Formula; Space group; Theory; Remark; Total spin moment [μB/formula unit]
molybdenum(IV) fluoride (MoF₄); I4/mmm, no. 139; r2SCAN+U+rVV10; -; 0.00
Hf₄Tl₂GaN₂; P6̄m2, no. 187; r²SCAN; -; 0.00
RuCo₂Ni₂; C2/m, no. 12; HSE06; another spin order may be lower; 6.88
Th₅CdAs₄; R3m, no. 160; r2SCAN+rVV10; the magnetic order is undecided; 0.53
Li₄Ag₅CuCd₄In₁₀S₂₄; P4̄, no. 81; r2SCAN+rVV10; -; 0.00
Ti4AlAs; I422; r²SCAN; -; 0.00
Cs₂BiInI₆; Fm3̄m, no. 225; r²SCAN; -; 0.00
LiPaO3; I41/amd; r2SCAN+rVV10; -; 0.00